When rhombohedral In4AlN5 (R3m) is calculated with DFT (PBEsol), the volume of the conventional unit cell (hexagonal axes) is 442.6 Å³ and the number of formula units Z is 3. We ran vdW-DF-cx on monoclinic ordered Na2Se2.5S0.5 (Cm) and found that its unit-cell volume is 477.4 Å³ and its number of atoms in the cell is 20. We ran PET-OMat-S (machine-learned potential) on hexagonal Ti2ZrAl6 (P6/mmm) and found that its cell volume (9 atoms) is 152.0 Å³ and its volume per atom is 16.89 Å³. We ran rigid-ion Morse (force field) on SrTiO3 (Amm2) (remark: doubtful) and found that its unit-cell volume is 120.7 Å³ and its number of atoms in the cell is 10. When trigonal Ge3Sn8C (P3m1) is calculated with r2SCAN meta-GGA, the volume of the conventional unit cell (12 atoms) is 346.0 Å³. When zinc blende AlP (F-43m) is calculated with GFN1-xTB (tight binding), the unit cell volume is 172.0 Å³ and the number of atoms in the cell is 8. We ran r²SCAN+SOC on trigonal HfV5C3N3 (P3m1) and found that its unit cell volume is 111.3 Å³ and its number of formula units Z is 1. We ran r2SCAN meta-GGA on rhombohedral Lu2SnC (R-3m) and found that its volume of the conventional unit cell (hexagonal axes) is 246.1 Å³, its number of formula units Z is 3 and its volume per atom is 20.51 Å³. We ran DFT (PBEsol) on In2AlSb3 (Cmcm) and found that its unit cell volume is 611.2 Å³ and its number of formula units Z is 4. We ran PET-OMat-S (machine-learned potential) on Ga2Al3As4Sb (R3m) and found that its cell volume V (hexagonal axes) is 748.3 Å³ and its number of formula units Z is 3. When trigonal Sn4TeS3Se4 (P3m1) is calculated with DFT (PBEsol), the volume of the unit cell (12 atoms) is 307.3 Å³ and the volume per atom is 25.61 Å³. We ran rev-vdW-DF2 on rhombohedral BiAsTeSe2 (R3m) and found that its unit-cell volume (hexagonal axes, Z = 3) is 415.4 Å³. We ran r²SCAN+U on monoclinic Cs3Co2F9 (C2/c) and found that its conventional cell volume is 1010 Å³ and its number of atoms in the cell is 56. We ran DFT (PBEsol) on monoclinic La5Lu3O12 (Pm) and found that its cell volume is 283.2 Å³ and its number of atoms in the cell is 20. We ran DFT (PBEsol) on hexagonal LiAlPI (P6_3mc) and found that its cell volume is 206.2 Å³ and its number of atoms in the cell is 8. We ran DFT (PBEsol) on Lu3ScGe4 (Cm) and found that its unit-cell volume (16 atoms) is 319.6 Å³. When tetragonal CdGeSe2 (P4/mmm) is calculated with MS2, the cell volume V is 88.57 Å³ and the number of formula units Z is 1. When tetragonal LaFe2Si2C (I4/mmm) is calculated with DFT (PBEsol), the cell volume V (12 atoms) is 177.6 Å³. When MnCoPt3Pd3 (P-4m2) is calculated with DFT (PBE), the unit cell volume is 118.7 Å³, the number of formula units Z is 1 and the volume per atom is 14.84 Å³. We ran r2SCAN meta-GGA on tetragonal La5Co2Au (I4/mcm) and found that its unit cell volume (Z = 4) is 856.0 Å³. We ran r2SCAN meta-GGA on Ba2SbAs (P31m) and found that its volume of the unit cell is 478.4 Å³, its number of atoms in the cell is 12 and its volume per atom is 39.87 Å³. We ran r²SCAN+rVV10 on Mn2FeSbO6 (R3) and found that its unit cell volume (hexagonal axes, 30 atoms) is 333.3 Å³. When KTlBr2 (P-3m1) is calculated with r2SCAN meta-GGA, the volume of the unit cell is 147.0 Å³, the number of atoms in the cell is 4 and the volume per atom is 36.75 Å³. We ran r2SCAN meta-GGA on orthorhombic HfW3 (Immm) and found that its volume of the conventional unit cell (8 atoms) is 135.4 Å³ and its volume per atom is 16.93 Å³. We ran r²SCAN+SOC on trigonal InScAl6N8 (P3m1) and found that its unit cell volume is 183.9 Å³, its number of formula units Z is 1 and its volume per atom is 11.49 Å³. When trigonal Cs2Mg2Si2O7 (P-31m) is calculated with DFT (PBEsol), the conventional cell volume (Z = 1) is 166.4 Å³ and the volume per atom is 12.80 Å³. We ran DFT-LDA on trigonal Sn2Pb3Si3 (P3m1) and found that its cell volume is 237.9 Å³, its number of formula units Z is 1 and its volume per atom is 29.74 Å³. We ran r²SCAN+rVV10 on trigonal ordered Cd0.5Zn0.5Te (P3m1) and found that its cell volume V is 268.6 Å³, its number of atoms in the cell is 8 and its volume per atom is 33.58 Å³. We ran r2SCAN meta-GGA on CrIr5 (P-62m) and found that its volume of the unit cell (6 atoms) is 83.58 Å³ and its volume per atom is 13.93 Å³. When tetragonal BaSrCuO2Se (I4/mmm) is calculated with r2SCAN meta-GGA, the conventional cell volume is 456.5 Å³ and the number of atoms in the cell is 24. We ran r²SCAN+rVV10 on hexagonal LiRaSb (P6_3/mmc) and found that its unit cell volume (Z = 2) is 203.5 Å³. When orthorhombic Y2CuAl (Amm2) is calculated with r2SCAN meta-GGA, the unit cell volume (8 atoms) is 186.8 Å³ and the volume per atom is 23.35 Å³.